DFT results

compound  space group  functional  remark  result
aluminum monotelluride  R3m  r2SCAN+rVV10 and r2SCAN  signs depend on the cell's orientation  piezoelectric modulus e15 0.02 C m⁻²; piezoelectric modulus e22 -0.10 C m⁻²; piezoelectric modulus e31 0.00 C m⁻²; piezoelectric modulus e33 0.02 C m⁻²
magnesium hexafluoroantimonate  C2  r2SCAN+rVV10 and r2SCAN  signs depend on the cell's orientation  piezoelectric modulus e14 0.03 C m⁻²; piezoelectric modulus e16 0.05 C m⁻²; piezoelectric modulus e21 0.06 C m⁻²; piezoelectric modulus e22 -0.06 C m⁻²; piezoelectric modulus e23 0.01 C m⁻²; piezoelectric modulus e25 -0.05 C m⁻²